formula; space group; method; mixing energy relative to Ca2Bi2O7 and Ca2Sb2O7 in the Imma structure [meV/atom]
Ca2BiSbO7; Imma; GGA-PBEsol; 19.24